crystal	symmetry	method	result
C8H20I4N2O2Pb	C2/c	r2SCAN shifted to the HSE06 gap + SOC	long-wavelength index of refraction 2.08; electronic contribution to the dielectric constant 4.32; 589 nm refractive index 2.14; birefringence in the long-wavelength limit 0.189; Δn(589 nm) 0.109; direct absorption onset at α = 1 μm⁻¹ 1.56 eV
C3H9Cl3GaOP	Cc	r2SCAN+rVV10 shifted to the HSE06 gap	long-wavelength index of refraction 1.61; electronic contribution to the dielectric constant 2.58; 589 nm refractive index 1.62; birefringence in the long-wavelength limit 0.031; Δn(589 nm) 0.033; V_d 54
Li4FeH6	R-3c	r2SCAN shifted to the HSE06 gap	long-wavelength index of refraction 1.89; electronic contribution to the dielectric constant 3.57; 589 nm refractive index 1.94; birefringence in the long-wavelength limit 0.017; Δn(589 nm) 0.020; V_d 27
FeReF6	C2/m	r2SCAN+U shifted to the HSE06 gap	long-wavelength index of refraction 1.59; electronic contribution to the dielectric constant 2.51; 589 nm refractive index 1.61; birefringence in the long-wavelength limit 0.008; Δn(589 nm) 0.009; V_d 37
C6H15BrN2O4	P2_1	r2SCAN+rVV10 shifted to the HSE06 gap	long-wavelength index of refraction 1.58; electronic contribution to the dielectric constant 2.49; 589 nm refractive index 1.59; birefringence in the long-wavelength limit 0.009; Δn(589 nm) 0.009; V_d 57
NaCuO	I4/mmm	r2SCAN shifted to the HSE06 gap	long-wavelength index of refraction 2.01; electronic contribution to the dielectric constant 4.02; 589 nm refractive index 2.14; birefringence in the long-wavelength limit 0.118; Δn(589 nm) 0.171; V_d 8.4
Li2SrHgF8	P-1	r2SCAN shifted to the HSE06 gap	long-wavelength index of refraction 1.92; electronic contribution to the dielectric constant 3.70; 589 nm refractive index 2.54; birefringence in the long-wavelength limit 0.884; Δn(589 nm) 2.105; direct absorption onset at α = 1 μm⁻¹ 1.56 eV
C8H9N3O3	P2_1	r2SCAN+rVV10 shifted to the HSE06 gap	long-wavelength index of refraction 1.77; electronic contribution to the dielectric constant 3.14; 589 nm refractive index 1.82; birefringence in the long-wavelength limit 0.110; Δn(589 nm) 0.119; direct absorption onset at α = 1 μm⁻¹ 3.81 eV
Pb4(BO3)2(SO4)	P2_1/c	r2SCAN shifted to the HSE06 gap	long-wavelength index of refraction 1.98; electronic contribution to the dielectric constant 3.92; 589 nm refractive index 2.03; birefringence in the long-wavelength limit 0.059; Δn(589 nm) 0.071; V_d 28
Zr3Pt3As4	I-43d	r2SCAN shifted to the HSE06 gap	long-wavelength index of refraction 4.54; electronic contribution to the dielectric constant 20.6; 589 nm refractive index 6.13; direct absorption onset at α = 1 μm⁻¹ 1.73 eV; computed absorption onset energy minus bandgap 0.14 eV; direct absorption onset at α = 10 μm⁻¹ 1.83 eV
Ni2Se3O8	C2/c	r2SCAN+U shifted to the HSE06 gap	long-wavelength index of refraction 1.93; electronic contribution to the dielectric constant 3.73; 589 nm refractive index 1.98; birefringence in the long-wavelength limit 0.169; Δn(589 nm) 0.191; V_d 29
In2SiSe3	P-1	r2SCAN+rVV10 shifted to the HSE06 gap	long-wavelength index of refraction 3.21; electronic contribution to the dielectric constant 10.3; 589 nm refractive index 3.73; birefringence in the long-wavelength limit 0.445; Δn(589 nm) 0.342; direct absorption onset at α = 1 μm⁻¹ 1.18 eV
PbInBr2F	Pmmn	r2SCAN shifted to the HSE06 gap + SOC	long-wavelength index of refraction 2.30; electronic contribution to the dielectric constant 5.27; 589 nm refractive index 2.50; birefringence in the long-wavelength limit 0.162; Δn(589 nm) 0.223; direct absorption onset at α = 1 μm⁻¹ 2.70 eV
NaDyNiWO6	P2_1	r2SCAN+U shifted to the HSE06 gap	long-wavelength index of refraction 2.11; electronic contribution to the dielectric constant 4.45; 589 nm refractive index 2.17; birefringence in the long-wavelength limit 0.051; Δn(589 nm) 0.061; V_d 25
CaMgB2O5	P21/c	r2SCAN shifted to the HSE06 gap	long-wavelength index of refraction 1.66; electronic contribution to the dielectric constant 2.75; 589 nm refractive index 1.67; birefringence in the long-wavelength limit 0.041; Δn(589 nm) 0.043; V_d 73
V(OH)F	P2_12_12_1	r2SCAN+U shifted to the HSE06 gap	long-wavelength index of refraction 1.69; electronic contribution to the dielectric constant 2.86; 589 nm refractive index 1.72; birefringence in the long-wavelength limit 0.017; Δn(589 nm) 0.021; V_d 42
Eu2(CN2)F2	P-3m1	r2SCAN shifted to the HSE06 gap	long-wavelength index of refraction 1.89; electronic contribution to the dielectric constant 3.56; 589 nm refractive index 2.04; birefringence in the long-wavelength limit 0.243; Δn(589 nm) 0.261; direct absorption onset at α = 1 μm⁻¹ 2.32 eV
Cs2Pu3RuO12	C2/m	r2SCAN shifted to the HSE06 gap	long-wavelength index of refraction 2.40; electronic contribution to the dielectric constant 5.74; 589 nm refractive index 2.83; birefringence in the long-wavelength limit 0.130; Δn(589 nm) 0.307; direct absorption onset at α = 1 μm⁻¹ 2.03 eV
K3Sr2TcO6	C2/m	r2SCAN shifted to the HSE06 gap	long-wavelength index of refraction 1.99; electronic contribution to the dielectric constant 3.96; birefringence in the long-wavelength limit 0.236; Δn(589 nm) 1.609; direct absorption onset at α = 1 μm⁻¹ 1.79 eV
C14H8Mn2N12W	P-1	r2SCAN+rVV10 shifted to the HSE06 gap	long-wavelength index of refraction 1.81; electronic contribution to the dielectric constant 3.26; 589 nm refractive index 1.86; birefringence in the long-wavelength limit 0.130; Δn(589 nm) 0.138; V_d 19
KPuI6	R-3	r2SCAN+rVV10 shifted to the HSE06 gap	long-wavelength index of refraction 2.88; electronic contribution to the dielectric constant 8.28; 589 nm refractive index 1.78; birefringence in the long-wavelength limit 0.085; Δn(589 nm) 0.287; direct absorption onset at α = 1 μm⁻¹ 0.62 eV
perovskite lutetium chromite	-	r2SCAN+U shifted to the HSE06 gap	long-wavelength index of refraction 2.12; electronic contribution to the dielectric constant 4.49; 589 nm refractive index 2.16; birefringence in the long-wavelength limit 0.038; Δn(589 nm) 0.041; V_d 38
Na3ThF7	Cm	r2SCAN shifted to the HSE06 gap + SOC	long-wavelength index of refraction 1.40; electronic contribution to the dielectric constant 1.97; 589 nm refractive index 1.41; birefringence in the long-wavelength limit 0.010; Δn(589 nm) 0.011; V_d 86
Bi2MgO5	P21/c	r2SCAN shifted to the HSE06 gap	long-wavelength index of refraction 2.23; electronic contribution to the dielectric constant 4.98; 589 nm refractive index 2.50; birefringence in the long-wavelength limit 0.204; Δn(589 nm) 0.380; direct absorption onset at α = 1 μm⁻¹ 2.28 eV
Nb3O7F	Cmmm	r2SCAN shifted to the HSE06 gap	long-wavelength index of refraction 2.33; electronic contribution to the dielectric constant 5.42; 589 nm refractive index 2.44; birefringence in the long-wavelength limit 0.445; Δn(589 nm) 0.548; V_d 16
FrPH	P1	r2SCAN+rVV10 shifted to the HSE06 gap	long-wavelength index of refraction 1.94; electronic contribution to the dielectric constant 3.77; 589 nm refractive index 2.06; birefringence in the long-wavelength limit 0.163; Δn(589 nm) 0.208; direct absorption onset at α = 1 μm⁻¹ 2.62 eV
K3Pr2SmO6	C2/m	r2SCAN shifted to the HSE06 gap	long-wavelength index of refraction 1.84; electronic contribution to the dielectric constant 3.38; 589 nm refractive index 1.87; birefringence in the long-wavelength limit 0.092; Δn(589 nm) 0.100; V_d 36
Na4Au2SbAs	Amm2	r2SCAN shifted to the HSE06 gap	long-wavelength index of refraction 3.60; electronic contribution to the dielectric constant 12.9; 589 nm refractive index 3.53; birefringence in the long-wavelength limit 1.605; Δn(589 nm) 2.187; direct absorption onset at α = 1 μm⁻¹ 1.03 eV
CsTi(C2O4)2·5H2O	P2_1/m	r2SCAN+U+rVV10 shifted to the HSE06 gap	long-wavelength index of refraction 1.65; electronic contribution to the dielectric constant 2.74; 589 nm refractive index 1.69; birefringence in the long-wavelength limit 0.291; Δn(589 nm) 0.342; V_d 20
NaAcMo2O8	I-4	r2SCAN shifted to the HSE06 gap	long-wavelength index of refraction 2.01; electronic contribution to the dielectric constant 4.02; 589 nm refractive index 2.05; birefringence in the long-wavelength limit 0.045; Δn(589 nm) 0.049; V_d 30
Li5SbS	P4/mmm	r2SCAN shifted to the HSE06 gap	long-wavelength index of refraction 2.48; electronic contribution to the dielectric constant 6.14; 589 nm refractive index 2.71; birefringence in the long-wavelength limit 0.029; Δn(589 nm) 0.057; direct absorption onset at α = 1 μm⁻¹ 2.60 eV
C7H4AgNO2S2	P2_1/c	r2SCAN+rVV10 shifted to the HSE06 gap	long-wavelength index of refraction 2.02; electronic contribution to the dielectric constant 4.07; 589 nm refractive index 2.15; birefringence in the long-wavelength limit 0.402; Δn(589 nm) 0.521; direct absorption onset at α = 1 μm⁻¹ 2.62 eV